Within DFT-r2SCAN, Sc4Pt5In [P4/mmm] is found to have a plasma frequency of 5.93 eV, a rms Fermi velocity of 7.42 ×10⁵ m/s, a resistivity times mean free path of 10.6 ×10⁻¹⁶ Ω m², a lowest plasma frequency of 4.81 eV, a highest plasma frequency of 6.42 eV and a resistivity times mean free path along best axis of 9.22 ×10⁻¹⁶ Ω m².

Within r2SCAN+rVV10, Y4SbPTe2 [P2/m] is found to have a plasma frequency of 3.48 eV, a rms Fermi velocity of 5.63 ×10⁵ m/s, a resistivity times mean free path of 24.2 ×10⁻¹⁶ Ω m², a lowest plasma frequency of 3.03 eV, a highest plasma frequency of 3.79 eV and a resistivity times mean free path along best axis of 20.5 ×10⁻¹⁶ Ω m².

Pd5AlSb [P4/mmm] was studied in DFT-r2SCAN, where its plasma frequency equals 4.42 eV, its rms Fermi velocity equals 6.82 ×10⁵ m/s, its resistivity times mean free path equals 18.6 ×10⁻¹⁶ Ω m², its lowest plasma frequency equals 4.26 eV, its highest plasma frequency equals 4.50 eV and its resistivity times mean free path along best axis equals 17.5 ×10⁻¹⁶ Ω m².

LaMgAuZn [F-43m] was studied in DFT-r2SCAN, where its plasma frequency equals 4.08 eV, its rms Fermi velocity equals 5.43 ×10⁵ m/s and its resistivity times mean free path equals 17.0 ×10⁻¹⁶ Ω m².

Within DFT-r2SCAN, Zr2Mn5B4 [Fmmm] is found to have a plasma frequency of 2.39 eV, a rms Fermi velocity of 2.32 ×10⁵ m/s, a resistivity times mean free path of 22.7 ×10⁻¹⁶ Ω m², a lowest plasma frequency of 1.72 eV, a highest plasma frequency of 3.15 eV and a resistivity times mean free path along best axis of 14.9 ×10⁻¹⁶ Ω m².

MgRuSi2 [Cmcm] was studied in DFT-r2SCAN, where its plasma frequency equals 2.19 eV, its rms Fermi velocity equals 4.10 ×10⁵ m/s, its resistivity times mean free path equals 51.1 ×10⁻¹⁶ Ω m², its lowest plasma frequency equals 2.03 eV, its highest plasma frequency equals 2.37 eV and its resistivity times mean free path along best axis equals 46.7 ×10⁻¹⁶ Ω m².

FePt8Ga2 [C2/m] was studied in DFT-r2SCAN, where its plasma frequency equals 3.33 eV, its rms Fermi velocity equals 2.95 ×10⁵ m/s, its resistivity times mean free path equals 15.7 ×10⁻¹⁶ Ω m², its lowest plasma frequency equals 2.98 eV, its highest plasma frequency equals 3.66 eV and its resistivity times mean free path along best axis equals 13.7 ×10⁻¹⁶ Ω m².

VRhGe [P4/nmm] was studied in DFT-r2SCAN, where its plasma frequency equals 1.80 eV, its rms Fermi velocity equals 2.44 ×10⁵ m/s, its resistivity times mean free path equals 41.9 ×10⁻¹⁶ Ω m², its lowest plasma frequency equals 1.67 eV, its highest plasma frequency equals 1.86 eV and its resistivity times mean free path along best axis equals 36.2 ×10⁻¹⁶ Ω m².

CrMn3Ge [Cm] was studied in DFT-r2SCAN, where its plasma frequency equals 2.24 eV, its rms Fermi velocity equals 2.02 ×10⁵ m/s, its resistivity times mean free path equals 21.9 ×10⁻¹⁶ Ω m², its lowest plasma frequency equals 1.87 eV, its highest plasma frequency equals 2.50 eV and its resistivity times mean free path along best axis equals 15.9 ×10⁻¹⁶ Ω m².

YPdCuSi2 [I-4m2] was studied in DFT-r2SCAN, where its plasma frequency equals 5.57 eV, its rms Fermi velocity equals 7.81 ×10⁵ m/s, its resistivity times mean free path equals 12.7 ×10⁻¹⁶ Ω m², its lowest plasma frequency equals 5.05 eV, its highest plasma frequency equals 6.48 eV and its resistivity times mean free path along best axis equals 9.31 ×10⁻¹⁶ Ω m².

Within DFT-r2SCAN, Ag6In5Ga [Immm] is found to have a plasma frequency of 8.08 eV, a rms Fermi velocity of 12.7 ×10⁵ m/s, a resistivity times mean free path of 10.0 ×10⁻¹⁶ Ω m², a lowest plasma frequency of 7.37 eV, a highest plasma frequency of 8.54 eV and a resistivity times mean free path along best axis of 8.95 ×10⁻¹⁶ Ω m².

Mg2Pt3In2 [R-3m] was studied in DFT-r2SCAN, where its plasma frequency equals 5.31 eV, its rms Fermi velocity equals 9.31 ×10⁵ m/s, its resistivity times mean free path equals 17.0 ×10⁻¹⁶ Ω m², its lowest plasma frequency equals 2.56 eV, its highest plasma frequency equals 6.25 eV and its resistivity times mean free path along best axis equals 12.5 ×10⁻¹⁶ Ω m².